r2SCAN+U and HSE06 predicts that Rb2NaMoF6 (Fm-3m) has a highest LO frequency of the IR-active modes of 537 cm-1.

r2SCAN predicts that Mg3Ag4Ga2 (C2/m) has a volume-normalised absorption cross-section of a small spherical particle in water over 400–700 nm of 10 μm²/μm³ and a volume-normalised absorption cross-section of a small spherical particle in water over 700–1350 nm of 3.7 μm²/μm³.

r2SCAN predicts that BaPtP2O7 (Pnma, orthorhombic) has an average Ba Bader charge of 1.74 e, an average Pt Bader charge of 0.93 e, an average P Bader charge of 3.86 e and an average O Bader charge of -1.49 e.

r2SCAN gives Rb2KTbF6 (P2_1/c, monoclinic) (remark: 4f levels left out) a distance to the convex hull of 15 meV atom⁻¹ and a theoretical density of 4.03 g cm⁻³.

r2SCAN+U predicts that La3MoO6 (R-3, rhombohedral) has a zz component of the La electric-field-gradient tensor in its principal axis system of -10.8 ×10²¹ V/m², a La-site field-gradient asymmetry parameter of 0.53, a magnitude of e²qQ/h at the La site of 53.7 MHz and a frequency of the uppermost La NQR line of 11.2 MHz.

PBEsol+DMFT gives MoS2 (R-3m) a largest paramagnetic-state d-shell local moment at long times of 0.101 μB, a largest instantaneous d-shell magnetic moment of 1.765 μB and a quasiparticle mass renormalization of 1.088.

r2SCAN predicts that CaBiO3 (10-17) (R3, rhombohedral) (CaO-terminated, with O beneath, from the bulk band edges) has a surface ionization potential (IP) of 5.59 eV.

r2SCAN predicts that SrLaCuO4 (I4mm, tetragonal) has a mean Cu spin magnetic moment including the spin polarization it induces of 1.2 μB.

r2SCAN gives La2YMgFe (P4/mmm) a ρ × λ (worst axis) of 17.5 ×10⁻¹⁶ Ω m².

r2SCAN gives BaCuSn2S4 (Cmcm) a volume-normalised absorption cross-section of a small spherical particle in water over 400–700 nm of 5.6 μm²/μm³ and a volume-normalised absorption cross-section of a small spherical particle in water over 700–1350 nm of 5.9 μm²/μm³.

HSE06 predicts that Ba24PaZr2TcO32 (P4/mmm, tetragonal) has a theoretical Eg of 2.71 eV.

r2SCAN gives Ir2In3 (Immm, orthorhombic) a theoretical Eg of 0.00 eV.

HSE06 gives Y2OsPt3Si4 (P-4m2) (-2.4% biaxial strain in the (001) plane) an average DOS within approximately ±0.2 eV of the Fermi level of 0.263 states/eV per atom, an energy relative to the unstrained structure of 17.11 meV atom⁻¹ and an average in-plane stress (σxx + σyy)/2 (tensile > 0) of -6.794 GPa.

r2SCAN predicts that InSn4Bi (C2/m) has an average volume of indium atoms by Bader partitioning of 26.6 Å3, an average volume of tin atoms by Bader partitioning of 28.5 Å3 and an average volume of bismuth atoms by Bader partitioning of 32.2 Å3.

HSE06 gives CoGa2Al6 (001) (Immm, orthorhombic) (18.7 Å thick film) (remark: doubtful: it includes the strain energy of another functional's geometry) a surface energy γ of 0.97 J/m^2.

HSE06 predicts that a neutral Sn vacancy in SrSn2Se3 (P-3m1) (24-atom cell) has a theoretical largest spacing between adjacent energy levels near the Fermi level of 0.552 eV and a theoretical HOMO-LUMO energy gap ΔEHL of 0.472 eV.

HSE06 predicts that an Al–Ca defect pair (Al_Y–Ca_Y) in cubic Y2O3 (Ia-3, cubic) has a pair binding energy (energy cost of separating the pair) for EF at midgap of 0.11 eV, a pair binding energy (energy cost of separating the pair) for EF at the CBM of -0.24 eV and a pair binding energy (energy cost of separating the pair) for neutral pair from neutral constituents of 0.77 eV.

r2SCAN predicts that CaYCu4 (Imm2, orthorhombic) has a real part of the dielectric function at 633 nm of -11 and an ε2 at 633 nm of 15.

r2SCAN predicts that ScZr2Si2 (P4/mbm) has a ρ × λ (worst axis) of 23.7 ×10⁻¹⁶ Ω m² and a transport spin polarization of 22 %.

r2SCAN gives BiZrSi2O8 (I-4m2, tetragonal) a wavelength of the reflectance dip of 440 nm and a reflectivity at the bottom of the spectral dip of 7 %.

r2SCAN+rVV10 gives Rb2HgPdCl6 (I4/mmm, tetragonal) a distance to the convex hull of 21 meV atom⁻¹, a cohesion energy of 2.89 eV per atom, a theoretical density of 4.12 g cm⁻³ and a heat of formation with spin-orbit effects included of -1.419 eV per atom.

r2SCAN predicts that ZrIr5P (P4/mmm, tetragonal) has an elastic stiffness C11 of 452 GPa, an elastic stiffness C12 of 220 GPa, an elastic stiffness C13 of 193 GPa, an elastic stiffness C33 of 499 GPa, an elastic stiffness C44 of 126 GPa and an elastic stiffness C66 of 222 GPa.

r2SCAN gives NaYbAs2O7 (C2, monoclinic) a magnetization M of 0.09 μ_B/atom.

r2SCAN gives BaAlRuO6 (P312) an average volume of barium atoms by Bader partitioning of 25.1 Å3, an average volume of aluminum atoms by Bader partitioning of 3.2 Å3, an average volume of ruthenium atoms by Bader partitioning of 9.1 Å3 and an average volume of oxygen atoms by Bader partitioning of 14.7 Å3.

r2SCAN gives PtSnSe (Pca2_1, orthorhombic) an electron DOS mass mde of 0.44 m_e, a NC (300 K) of 7.4e+18 per cm³, an energy distance from the lowest conduction band to the next of 0.26 eV, an effective mass of holes of 0.38 m_e, a hole DOS effective mass of 1.2 m_e and an effective density of states in the valence band at 300 K of 3.2e+19 per cm³.

Boltzmann equation in r2SCAN+U gives double perovskite Ca2NiWO6 (remark: without scattering by spins) a lattice thermal conductivity anisotropy κ_max/κ_min at 300 K (r2SCAN+U, BTE) of 1.20, a lattice thermal conductivity along the least conductive direction at 300 K (BTE, r2SCAN+U) of 4.68 W/(m K), a directionally averaged κL at 300 K (BTE, r2SCAN+U) of 5.11 W/(m K) and a κl,avg at T = 300 K and grain size d = 20 nm from r²SCAN+U of 2.5 W/(m K).

PBEsol+D3 gives BaCaCd4As4 (Cmmm, orthorhombic) a theoretical Eg of 0.00 eV.

r2SCAN gives CaLu2Co9 (R-3m) an E_f of -0.07 eV per atom.

r2SCAN gives L12 Pt3Cd a partial DOS of Pt 5d states at EF per eV and Pt atom of 1.04 and a partial DOS of Cd 4d states at EF per eV and Cd atom of 0.026.

r2SCAN shifted to the HSE06 gap gives RhPSe (Pbca) a zero-frequency electronic refractive index of 3.93, an electronic dielectric constant of 15.5, a refractive index at 589 nm of 5.32, a Δn (long-wavelength limit) of 0.035, a Δn at 589 nm of 0.300 and a direct absorption edge (α = 1 μm⁻¹) of 1.92 eV.

r2SCAN predicts that Rb2LaGdO4 (P-3m1, trigonal) has a separation of the two highest valence bands in the VBM spin channel of 0.00 eV.

vdW-DF-cx predicts that Ta2Co (I4/mcm, tetragonal) (+2% (110) biaxial strain, out-of-plane dimension fixed) (remark: doubtful: the average over energy may be far from the value at the Fermi level itself, and can even change the other way) has an average DOS within approximately ±0.2 eV of the Fermi level of 0.926 states/eV per atom.